First-principles data

* L12 Co3Ta (Pm-3m), neutral missing Ta atom, Ta-rich: DFT (r2SCAN) energy of formation with atoms fixed at their unrelaxed positions 3.64 eV
* ZrSiTe (P4/nmm), neutral Te vacancy, Te-rich: r2SCAN+rVV10 energy of formation with atoms fixed at their unrelaxed positions 3.26 eV
* ordered Mg0.5Cd0.5O (R-3m), neutral missing Cd atom, Cd-rich: DFT (r2SCAN) energy of formation with atoms fixed at their unrelaxed positions 5.59 eV, change in total magnetic moment 2 μ_B
* Nb3AlC2 (P63/mmc), neutral Al vacancy, Al-rich: DFT (r2SCAN) energy of formation with atoms fixed at their unrelaxed positions 3.26 eV, change in total magnetic moment 0.0 μ_B
* Nb3Te4 (P63/m), neutral Te vacancy, site 2c at 1/3 2/3 0.25, Te-rich: r2SCAN+rVV10 energy of formation with atoms fixed at their unrelaxed positions 3.24 eV, change in total magnetic moment 0.0 μ_B
* Zn4AuCa2Si3 (P-4m2), neutral missing Zn atom, site 2g at 0 0.5 0.86, Zn-rich: DFT (r2SCAN) energy of formation with atoms fixed at their unrelaxed positions 1.25 eV
* CdAg2SiTe4 (I-42m), neutral missing Cd atom, Cd-rich: r2SCAN+rVV10 energy of formation with atoms fixed at their unrelaxed positions 2.16 eV
* MgSrGe (Pnma), neutral missing Sr atom, Sr-rich: DFT (r2SCAN) energy of formation with atoms fixed at their unrelaxed positions 2.85 eV, change in total magnetic moment 0.0 μ_B
* Au3Cu (Pm-3m), neutral missing Cu atom, Cu-rich: DFT (r2SCAN) energy of formation with atoms fixed at their unrelaxed positions 0.31 eV, change in total magnetic moment 0.0 μ_B
* MoSmO4Cl (C2/m), neutral missing O atom, site 4i at 0.46 0 0.21, O-rich: DFT (r2SCAN) energy of formation with atoms fixed at their unrelaxed positions 5.57 eV, change in total magnetization ΔM (4f moments not counted) 0.0 μ_B
* Fe3SnGe2 (P6/mmm), neutral Fe vacancy, Fe-rich: DFT (r2SCAN) energy of formation with atoms fixed at their unrelaxed positions 0.89 eV, change in total magnetic moment 2.8 μ_B
* CaNb2O4 (Pbcm), neutral Ca vacancy, Ca-rich: DFT (r2SCAN) energy of formation with atoms fixed at their unrelaxed positions 4.96 eV, change in total magnetic moment 0.0 μ_B